Computed values

BaLaZnNbO$_{6}$ (P1)
functional: r2SCAN meta-GGA
vibrational entropy at 50 K: 21 J/(mol K)
vibrational entropy at 100 K: 70 J/(mol K)
vibrational entropy at 200 K: 166 J/(mol K)
vibrational entropy at 298 K: 242 J/(mol K)
vibrational entropy at 600 K: 398 J/(mol K)
vibrational entropy at 1000 K: 521 J/(mol K)